Simulation summary

Within r²SCAN, Fe3H2O5 (P21/m) (element: Fe) is found to have a range of ⁵⁷Fe Mössbauer isomer shifts across sites of 0.36 mm/s and an iron-57 quadrupolar splitting (QS) of 1.42 mm/s.